Calculated properties

| compound | space group | method | remark | magnetic moment [μB/formula unit] |
|---|---|---|---|---|
| hexagonal MnRhP | P$\bar{6}$2m, hexagonal | optB88-vdW | other calculations of this phase find no net moment | 3.08 |